1. ordered Ta0.875Nb0.125 in C2/m, no. 12: vdW-DF-C09 density of states within about 0.2 eV of the Fermi level 1.366 states/eV per atom
2. (116)-oriented PrPd2As2 surface in I4/mmm, no. 139: DFT-r2SCAN surface energy 0.8 J/m²